Computed values

With r²SCAN+rVV10, we obtain for Re$_3$SiAs$_6$ (space group Fmm2) a shear modulus of 128 GPa and a Young's modulus of 312 GPa.